DFT results

formula; method; remark; result
AlAs1−xSbx (x = 0.4375)/Al0.375Ga0.625As0.5Sb0.5 heterostructure, (001) orientation, at the in-plane lattice constant of InP; HSE06 with spin–orbit coupling; -; "ΔEc (Al0.375Ga0.625As0.5Sb0.5 relative to AlAs0.5625Sb0.4375) -0.017 eV; ΔEv (AlAs0.5625Sb0.4375 relative to Al0.375Ga0.625As0.5Sb0.5) -0.333 eV; calculated energy gap of AlAs0.5625Sb0.4375 1.553 eV; calculated energy gap of Al0.375Ga0.625As0.5Sb0.5 1.203 eV"
CdTe/CdS0.0625Se0.0625Te0.875 heterostructure, (001) orientation, at the in-plane lattice constant of CdTe; HSE06 with spin–orbit coupling; -; "ΔEc (CdS0.0625Se0.0625Te0.875 relative to CdTe) -0.170 eV; ΔEv (CdTe relative to CdS0.0625Se0.0625Te0.875) 0.0224 eV; calculated energy gap of CdTe 1.27 eV; calculated energy gap of CdS0.0625Se0.0625Te0.875 1.12 eV"
Hg0.4375Cd0.5625S0.375Se0.625/InxAl1−xAs (x = 0.8125) heterostructure, (110) orientation, at the in-plane lattice constant of Zn0.0625Cd0.9375Se; HSE06 with spin–orbit coupling; this method failed a lab check: barrier for electrons; ΔEc (In0.8125Al0.1875As relative to Hg0.4375Cd0.5625S0.375Se0.625) 0.301 eV
InxAl1−xAs (x = 0.9375)/Al0.125Ga0.875As0.0625Sb0.9375 heterostructure, (001) orientation, at the in-plane lattice constant of GaSb; HSE06 with spin–orbit coupling; -; "ΔEc (Al0.125Ga0.875As0.0625Sb0.9375 relative to In0.9375Al0.0625As) 0.791 eV; ΔEv (In0.9375Al0.0625As relative to Al0.125Ga0.875As0.0625Sb0.9375) -0.499 eV; calculated energy gap of In0.9375Al0.0625As 0.359 eV; calculated energy gap of Al0.125Ga0.875As0.0625Sb0.9375 0.652 eV"